Compound & Symmetry & Theory & Remark & Total spin moment per formula unit [μB] \\
\hline
Rb2Zr9N9 & P4/nmm, #129 & r²SCAN+rVV10 & - & 0.00 \\
Bi12SiO20 & I23 & r²SCAN & - & 0.00 \\
SrO2 (strontium peroxide) & C2/c, #15 & r²SCAN & - & 0.00 \\
Li2RuO3 (lithium ruthenate) & C2/m, #12 & r²SCAN & the magnetic order is undecided & 2.00 \\
Ga9Sb13 & Amm2 & r²SCAN+rVV10 & - & 0.00 \\
Ba2Ag5Sn3 & P4mm, #99 & r²SCAN+rVV10 & - & 0.00 \\
SnTa3S6 & P6322 & r²SCAN+rVV10 & - & 0.00 \\
Ni3AlAg2Cu9 & Cm & HSE06 & another spin order may be lower & 1.80 \\